Computed values

## Si/Si0.96875Sn0.03125 on Si0.75Ge0.25(001)
HSE06 with spin–orbit coupling results
conduction band step from Si to Si0.96875Sn0.03125: 0.0701 eV
valence band step from Si0.96875Sn0.03125 to Si: -0.0491 eV
calculated band gap of Si: 0.961 eV
calculated band gap of Si0.96875Sn0.03125: 0.982 eV

## In0.3125Ga0.6875As0.4375P0.5625–In0.5Al0.375Ga0.125P heterointerface on GaAs(001)
HSE06 with spin–orbit coupling results
conduction band step from In0.3125Ga0.6875As0.4375P0.5625 to In0.5Al0.375Ga0.125P: 0.210 eV
valence band step from In0.5Al0.375Ga0.125P to In0.3125Ga0.6875As0.4375P0.5625: 0.448 eV
calculated band gap of In0.3125Ga0.6875As0.4375P0.5625: 1.54 eV
calculated band gap of In0.5Al0.375Ga0.125P: 2.20 eV

## PbSnO3–SrZr0.75Hf0.25O3 heterointerface on KTaO3(001)
a dielectric-dependent hybrid with spin–orbit coupling results
remark: this method failed a lab check: barrier for electrons
conduction band step from PbSnO3 to SrZr0.75Hf0.25O3: 1.863 eV

## In0.3125Al0.6875N/In0.1875Al0.8125N on ZnO(0001)
HSE06 with spin–orbit coupling results
conduction band step from In0.3125Al0.6875N to In0.1875Al0.8125N: 0.519 eV
calculated band gap of In0.3125Al0.6875N: 2.947 eV
calculated band gap of In0.1875Al0.8125N: 3.665 eV

## K0.5Ag0.5NbO3–KNbO3 heterointerface on SrTiO3(001)
a dielectric-dependent hybrid with spin–orbit coupling results
remark: this method failed a lab check: barrier for electrons
conduction band step from K0.5Ag0.5NbO3 to KNbO3: -0.120 eV

## β-In0.25Ga1.75O3/β-Al0.5In0.25Ga1.25O3 on β-Ga2O3(001)
a dielectric-dependent hybrid with spin–orbit coupling results
conduction band step from β-In0.25Ga1.75O3 to β-Al0.5In0.25Ga1.25O3: 0.324 eV
calculated band gap of β-In0.25Ga1.75O3: 4.863 eV
calculated band gap of β-Al0.5In0.25Ga1.25O3: 5.159 eV

## In0.0625Al0.5Ga0.4375As0.1875Sb0.8125–GaSb heterointerface on InAs0.8125P0.1875(001)
HSE06 with spin–orbit coupling results
conduction band step from In0.0625Al0.5Ga0.4375As0.1875Sb0.8125 to GaSb: -0.237 eV
valence band step from GaSb to In0.0625Al0.5Ga0.4375As0.1875Sb0.8125: -0.345 eV
calculated band gap of In0.0625Al0.5Ga0.4375As0.1875Sb0.8125: 1.217 eV
calculated band gap of GaSb: 0.634 eV

## GaAsP (6.25% P)–GaAsP (18.75% P) heterointerface on In0.3125Al0.6875P(001)
HSE06 with spin–orbit coupling results
conduction band step from GaAs0.9375P0.0625 to GaAs0.8125P0.1875: 0.065 eV
valence band step from GaAs0.8125P0.1875 to GaAs0.9375P0.0625: 0.080 eV
calculated band gap of GaAs0.9375P0.0625: 1.425 eV
calculated band gap of GaAs0.8125P0.1875: 1.571 eV

## GaAs/Al0.625Ga0.375As0.4375P0.5625 on GaAs(001)
HSE06 with spin–orbit coupling results
conduction band step from GaAs to Al0.625Ga0.375As0.4375P0.5625: 0.027 eV
valence band step from Al0.625Ga0.375As0.4375P0.5625 to GaAs: 0.536 eV
calculated band gap of GaAs: 1.304 eV
calculated band gap of Al0.625Ga0.375As0.4375P0.5625: 1.868 eV

## GaSb–InAs heterointerface on In0.75Al0.25As(001)
HSE06 with spin–orbit coupling results
conduction band step from GaSb to InAs: -1.016 eV
valence band step from InAs to GaSb: 0.644 eV
calculated band gap of GaSb: 0.687 eV
calculated band gap of InAs: 0.316 eV
expt.: the interface of GaSb with InAs: conduction band offset 0.92 eV (in size), valence band offset 0.51 eV (GaSb's edge is the higher, (001) face)

## AlGaN (43.75% Al)–GaN heterointerface on GaN(0001)
HSE06 with spin–orbit coupling results
conduction band step from Al0.4375Ga0.5625N to GaN: -0.494 eV
calculated band gap of Al0.4375Ga0.5625N: 4.003 eV
calculated band gap of GaN: 3.223 eV

## In0.25Al0.125Ga0.625As0.8125P0.1875/Al0.4375Ga0.5625As on Al0.4375Ga0.5625As(110)
HSE06 with spin–orbit coupling results
conduction band step from In0.25Al0.125Ga0.625As0.8125P0.1875 to Al0.4375Ga0.5625As: 0.335 eV
valence band step from Al0.4375Ga0.5625As to In0.25Al0.125Ga0.625As0.8125P0.1875: 0.201 eV
calculated band gap of In0.25Al0.125Ga0.625As0.8125P0.1875: 1.372 eV
calculated band gap of Al0.4375Ga0.5625As: 1.908 eV

## CdSTe (18.75% Te)–Zn0.8125Mg0.1875Se0.1875Te0.8125 heterointerface on GaSb(001)
HSE06 with spin–orbit coupling results
conduction band step from CdS0.8125Te0.1875 to Zn0.8125Mg0.1875Se0.1875Te0.8125: 0.948 eV
valence band step from Zn0.8125Mg0.1875Se0.1875Te0.8125 to CdS0.8125Te0.1875: -0.499 eV
calculated band gap of CdS0.8125Te0.1875: 1.483 eV
calculated band gap of Zn0.8125Mg0.1875Se0.1875Te0.8125: 1.932 eV

## CdSe–Hg0.1875Zn0.8125Se0.125Te0.875 heterointerface on GaSb(001)
HSE06 with spin–orbit coupling results
conduction band step from CdSe to Hg0.1875Zn0.8125Se0.125Te0.875: 0.773 eV
valence band step from Hg0.1875Zn0.8125Se0.125Te0.875 to CdSe: -0.808 eV
calculated band gap of CdSe: 1.388 eV
calculated band gap of Hg0.1875Zn0.8125Se0.125Te0.875: 1.353 eV

## InGaAs (18.75% In)–GaAs0.375P0.3125Sb0.3125 heterointerface on GaAs(110)
HSE06 with spin–orbit coupling results
conduction band step from In0.1875Ga0.8125As to GaAs0.375P0.3125Sb0.3125: 0.397 eV
valence band step from GaAs0.375P0.3125Sb0.3125 to In0.1875Ga0.8125As: -0.214 eV
calculated band gap of In0.1875Ga0.8125As: 1.057 eV
calculated band gap of GaAs0.375P0.3125Sb0.3125: 1.240 eV

## SiGe (3.125% Ge)–SiGe (25% Ge) heterointerface on Si0.75Ge0.25(001)
HSE06 with spin–orbit coupling results
conduction band step from Si0.96875Ge0.03125 to Si0.75Ge0.25: 0.181 eV
valence band step from Si0.75Ge0.25 to Si0.96875Ge0.03125: -0.131 eV
calculated band gap of Si0.96875Ge0.03125: 0.970 eV
calculated band gap of Si0.75Ge0.25: 1.02 eV

## AlGaAs (62.5% Al)–GaAsSb (25% Sb) heterointerface on GaAs(001)
HSE06 with spin–orbit coupling results
conduction band step from Al0.625Ga0.375As to GaAs0.75Sb0.25: -0.264 eV
valence band step from GaAs0.75Sb0.25 to Al0.625Ga0.375As: -0.750 eV
calculated band gap of Al0.625Ga0.375As: 1.955 eV
calculated band gap of GaAs0.75Sb0.25: 0.941 eV

## β-AlIn0.5Ga0.5O3–β-(Al0.625Ga0.375)2O3 heterointerface on β-Al0.5Ga1.5O3(001)
a dielectric-dependent hybrid with spin–orbit coupling results
conduction band step from β-AlIn0.5Ga0.5O3 to β-(Al0.625Ga0.375)2O3: 1.01 eV
calculated band gap of β-AlIn0.5Ga0.5O3: 5.14 eV
calculated band gap of β-(Al0.625Ga0.375)2O3: 6.49 eV

## Zn0.3125Mg0.6875S0.5625Se0.1875Te0.25–MgSe heterointerface on InP(110)
HSE06 with spin–orbit coupling results
conduction band step from Zn0.3125Mg0.6875S0.5625Se0.1875Te0.25 to MgSe: 0.216 eV
valence band step from MgSe to Zn0.3125Mg0.6875S0.5625Se0.1875Te0.25: 0.797 eV
calculated band gap of Zn0.3125Mg0.6875S0.5625Se0.1875Te0.25: 2.520 eV
calculated band gap of MgSe: 3.533 eV

## GaAsP (25% P)–AlGaAs (6.25% Al) heterointerface on GaAs0.8125Sb0.1875(001)
HSE06 with spin–orbit coupling results
conduction band step from GaAs0.75P0.25 to Al0.0625Ga0.9375As: -0.097 eV
valence band step from Al0.0625Ga0.9375As to GaAs0.75P0.25: -0.008 eV
calculated band gap of GaAs0.75P0.25: 1.270 eV
calculated band gap of Al0.0625Ga0.9375As: 1.165 eV

## Hg0.5625Cd0.3125Mg0.125Te–CdTe heterointerface on CdTe(001)
HSE06 with spin–orbit coupling results
conduction band step from Hg0.5625Cd0.3125Mg0.125Te to CdTe: 0.561 eV
valence band step from CdTe to Hg0.5625Cd0.3125Mg0.125Te: 0.199 eV
calculated band gap of Hg0.5625Cd0.3125Mg0.125Te: 0.506 eV
calculated band gap of CdTe: 1.266 eV

## BaSn0.75Ge0.25O3–Sr0.5Ca0.5HfO3 heterointerface on KTaO3(001)
a dielectric-dependent hybrid with spin–orbit coupling results
remark: this method failed a lab check: barrier for electrons
conduction band step from BaSn0.75Ge0.25O3 to Sr0.5Ca0.5HfO3: 3.464 eV

## InAsP (56.25% P)–In0.5625Ga0.4375As0.875P0.125 heterointerface on InP(001)
HSE06 with spin–orbit coupling results
conduction band step from InAs0.4375P0.5625 to In0.5625Ga0.4375As0.875P0.125: -0.066 eV
valence band step from In0.5625Ga0.4375As0.875P0.125 to InAs0.4375P0.5625: -0.123 eV
calculated band gap of InAs0.4375P0.5625: 0.896 eV
calculated band gap of In0.5625Ga0.4375As0.875P0.125: 0.707 eV

## GaAs–In0.25Al0.0625Ga0.6875As heterointerface on GaAs(001)
HSE06 with spin–orbit coupling results
conduction band step from GaAs to In0.25Al0.0625Ga0.6875As: -0.179 eV
valence band step from In0.25Al0.0625Ga0.6875As to GaAs: -0.0705 eV
calculated band gap of GaAs: 1.30 eV
calculated band gap of In0.25Al0.0625Ga0.6875As: 1.05 eV

## β-Al1.5In0.25Ga0.25O3–β-(Al0.375Ga0.625)2O3 heterointerface on β-(Al0.375Ga0.625)2O3(001)
a dielectric-dependent hybrid with spin–orbit coupling results
conduction band step from β-Al1.5In0.25Ga0.25O3 to β-(Al0.375Ga0.625)2O3: -0.221 eV
calculated band gap of β-Al1.5In0.25Ga0.25O3: 6.343 eV
calculated band gap of β-(Al0.375Ga0.625)2O3: 5.937 eV

## In0.875Ga0.125As0.3125P0.6875–InP heterointerface on InP(001)
HSE06 with spin–orbit coupling results
conduction band step from In0.875Ga0.125As0.3125P0.6875 to InP: 0.141 eV
valence band step from InP to In0.875Ga0.125As0.3125P0.6875: 0.179 eV
calculated band gap of In0.875Ga0.125As0.3125P0.6875: 1.064 eV
calculated band gap of InP: 1.384 eV

## LaAl0.25Sc0.75O3/Ba0.5Ca0.5Zr0.25Hf0.75O3 on SrZr0.75Sn0.25O3(001)
a dielectric-dependent hybrid with spin–orbit coupling results
remark: this method failed a lab check: barrier for electrons
conduction band step from LaAl0.25Sc0.75O3 to Ba0.5Ca0.5Zr0.25Hf0.75O3: -0.833 eV

## GaAs0.125P0.875/Al0.3125Ga0.6875P on GaP(001)
HSE06 with spin–orbit coupling results
conduction band step from GaAs0.125P0.875 to Al0.3125Ga0.6875P: -0.171 eV
valence band step from Al0.3125Ga0.6875P to GaAs0.125P0.875: 0.293 eV
calculated band gap of GaAs0.125P0.875: 2.095 eV
calculated band gap of Al0.3125Ga0.6875P: 2.218 eV

## Ge–SiGe (50% Ge) heterointerface on Ge(001)
HSE06 with spin–orbit coupling results
conduction band step from Ge to Si0.5Ge0.5: -0.338 eV
valence band step from Si0.5Ge0.5 to Ge: 0.290 eV
calculated band gap of Ge: 0.716 eV
calculated band gap of Si0.5Ge0.5: 0.668 eV

## Al0.5Ga0.5As0.3125P0.6875/GaAs on GaAs(001)
HSE06 with spin–orbit coupling results
conduction band step from Al0.5Ga0.5As0.3125P0.6875 to GaAs: -0.037 eV
valence band step from GaAs to Al0.5Ga0.5As0.3125P0.6875: -0.484 eV
calculated band gap of Al0.5Ga0.5As0.3125P0.6875: 1.825 eV
calculated band gap of GaAs: 1.304 eV

## AlSb–InAsSb (18.75% Sb) heterointerface on InAs(001)
HSE06 with spin–orbit coupling results
conduction band step from AlSb to InAs0.8125Sb0.1875: -1.302 eV
valence band step from InAs0.8125Sb0.1875 to AlSb: -0.006 eV
calculated band gap of AlSb: 1.419 eV
calculated band gap of InAs0.8125Sb0.1875: 0.112 eV

## AlAs0.75P0.25/Al0.9375Ga0.0625As on AlAs0.8125P0.1875(001)
HSE06 with spin–orbit coupling results
conduction band step from AlAs0.75P0.25 to Al0.9375Ga0.0625As: 0.118 eV
valence band step from Al0.9375Ga0.0625As to AlAs0.75P0.25: -0.164 eV
calculated band gap of AlAs0.75P0.25: 1.98 eV
calculated band gap of Al0.9375Ga0.0625As: 1.93 eV